YRh₂Si₂ (#139) | r²SCAN | temperature coefficient of resistivity at room temperature: 0.39 % per K | specific electrical resistance at 77 K: 2.2 μΩ-cm | resistivity of a 8 nm nanowire along the most favorable of the three axes at room temperature: 23 μΩ-cm | current-weighted electron mean free path at room temperature: 9.6 nm | Drude relaxation time at room temperature: 14 fs | electronic thermal conductivity from the Wiedemann–Franz law at room temperature: 39 W m⁻¹ K⁻¹
ε-Cu₃Sn (#63) | r²SCAN | interband ε2 at 0.5 eV: 67 | interband ε2 at 0.75 eV: 30 | interband ε2 at 1 eV: 13 | interband ε2 at 1.25 eV: 8.0 | interband ε2 at 1.5 eV: 7.9 | interband ε2 at 2 eV: 17
Sr₂Pb (#62), electrons in the conduction band | r2SCAN with spin–orbit coupling (remark: The undoped crystal's own electrons and holes change the coefficient by 10 μV/K or more up to 10¹⁸ per cm³ at 600 K and up to 10¹⁹ at 900 K, and the second set's often at heavier doping and lower temperature too. Those values hang on the gap, and on giving electrons and holes the same relaxation time. r2SCAN usually makes a gap too narrow. HSE06 gives these bands a gap of 0.12 eV) | maximum power factor per unit relaxation time (PF/τ) at 600 K: 26 ×10¹⁰ W/(m K² s) | maximum power factor per unit relaxation time (PF/τ) at 900 K: 43 ×10¹⁰ W/(m K² s)
dicopper sulfide (#96), nitrogen atom occupying a sulfur lattice site (NS) | r2SCAN with HSE06 band edges | unpaired electron number in the q = 0 state: 1 | unpaired electron number in the q = -1 state: 0.00
FeSi₄P₄ (#1) | r2SCAN shifted to the HSE06 gap | 589 nm refractive index for polarization 23° off the c-axis: 4.02 | RI (λ = 589 nm, close to the ac-plane normal): 4.10 | index of refraction at 589 nm along a principal axis tilted 45° from a: 4.26
Sr₃SeO₆ (#9) | r²SCAN | atomic volume: 13.5 Å3/atom
Ti4Ta4SiGe3 (Amm2), on the lattice of Zr4Ta4SiGe3 | r²SCAN (remark: without LO-TO splitting) | ω_max(Γ): 303 cm-1
Tl₃Ni₂PaO₆ (#12) | r2SCAN+U | E_f: -1.70 eV per atom